Calculated properties

[HSE06+D3] Sr3Ga4O9 (P-1): volume of the unit cell = 472.3 Å³, number of formula units Z = 2, volume per atom = 14.76 Å³
[rev-vdW-DF2] PbSH2 (Cm): volume of the unit cell (Z = 2) = 181.0 Å³
[DFT-HSE06] CuNi2Co3 (P4/mmm): volume of the unit cell (6 atoms) = 69.18 Å³, volume per atom = 11.53 Å³
[r²SCAN+rVV10] VW7Se16 (P-6m2): volume of the unit cell = 493.0 Å³, number of formula units Z = 1